DFT results

Crystal & Space group & Method & Result \\
\hline
8H-SiC & - & GFN1-xTB (tight binding) & unit cell volume 180.5 Å³; number of atoms in the cell 16; volume per atom 11.28 Å³ \\
CsCu3Se2 & P-3m1 & PBEsol+D3(BJ) & cell volume V 157.8 Å³; number of formula units Z 1 \\
V₃Te₄ & No. 148 & PET-OMat-S (machine-learned potential) & unit-cell volume (hexagonal axes) 1047 Å³; number of atoms in the cell 42 \\
beta-MgCl₂ & - & r2SCAN+D3(BJ) & unit-cell volume (3 atoms) 66.14 Å³; volume per atom 22.05 Å³ \\
SrIn₂SnO₆ & No. 148 & r²SCAN & unit cell volume (hexagonal axes, 30 atoms) 467.3 Å³; volume per atom 15.58 Å³ \\
Mg3Se4 & P-421m & r2SCAN+rVV10 & volume of the unit cell 344.3 Å³; number of atoms in the cell 14 \\
Nb2O5 & Pbam & DFT-LDA & unit cell volume (14 atoms) 232.9 Å³; volume per atom 16.64 Å³ \\
MnIr₆Ni₅ & No. 123 & GGA-PBE & unit cell volume (Z = 1) 153.4 Å³ \\
Ba₂BiCl & No. 166 & HSE & cell volume V (hexagonal axes, 12 atoms) 497.2 Å³ \\
InO(OH) & Pmn21 & r²SCAN & volume of the unit cell (Z = 2) 80.24 Å³; volume per atom 10.03 Å³ \\
Fe₂AlO₄ & No. 91 & r2SCAN+U & volume of the unit cell 288.1 Å³; number of formula units Z 4 \\
LiWIn₂₆P₂₆ & No. 216 & r2SCAN+rVV10 & cell volume 5532 Å³; number of formula units Z 4; volume per atom 25.61 Å³ \\
Sc₂HfCuP₃ & No. 187 & GGA-PBE & volume of the conventional unit cell 118.9 Å³; number of atoms in the cell 7; volume per atom 16.98 Å³ \\
V₄FeW₃ & No. 229 & OFR2 & cell volume (16 atoms) 218.2 Å³ \\
VPd₂Zn & No. 65 & HSE & unit-cell volume (8 atoms) 111.4 Å³ \\
PtIn₂ & No. 225 & PET-OMat-S (machine-learned potential) & unit cell volume 270.5 Å³; number of formula units Z 4 \\
CdHg₄Se₄Te & No. 8 & MACE-MPA-0 (machine-learned potential) & unit cell volume 642.1 Å³; number of formula units Z 2 \\
SnO₂ & No. 137 & r²SCAN & cell volume V 68.38 Å³; number of atoms in the cell 6 \\
BaV₁₅F₄₈ & No. 2 & r2SCAN+U & volume of the conventional unit cell (Z = 1) 827.5 Å³ \\
La₂ScIn₂ & No. 127 & r²SCAN & unit-cell volume (Z = 2) 312.4 Å³ \\
MgInNO & No. 26 & GGA-PBEsol & cell volume 111.5 Å³; number of atoms in the cell 8 \\
Y4O5 & I4cm & r²SCAN & cell volume 1205 Å³; number of atoms in the cell 72 \\
YMg₃N₃ & No. 194 & r²SCAN & unit cell volume 183.8 Å³; number of formula units Z 2 \\
Ir₂FeSi & No. 63 & r²SCAN & volume of the conventional unit cell 216.0 Å³; number of atoms in the cell 16 \\
Y₂TeS & No. 160 & DFT-LDA & volume of the unit cell (hexagonal axes) 278.9 Å³; number of atoms in the cell 12 \\
AlGaAs₂ & No. 156 & PET-MAD-S 1.6 (machine-learned potential) & unit cell volume (4 atoms) 91.57 Å³ \\
Bi2O2Se & I4/mmm & HSE03+SOC & unit cell volume 184.8 Å³; number of atoms in the cell 10 \\
TaZr₃Ga₂ & No. 42 & r²SCAN & conventional cell volume 462.8 Å³; number of formula units Z 4 \\
C₂₀H₂₄CoN₁₄O₄ & No. 2 & r2SCAN+rVV10 & cell volume V (Z = 1) 584.6 Å³; volume per atom 9.280 Å³ \\
Sn₂CGe & No. 115 & GGA-PBEsol & unit cell volume 172.0 Å³; number of formula units Z 2; volume per atom 21.50 Å³ \\
Ge₂SeTe & No. 160 & r2SCAN+rVV10 & unit cell volume (hexagonal axes) 321.3 Å³; number of atoms in the cell 12 \\
BaLuO6Br & P312 & r2SCAN+D4 & volume of the conventional unit cell (Z = 1) 139.9 Å³ \\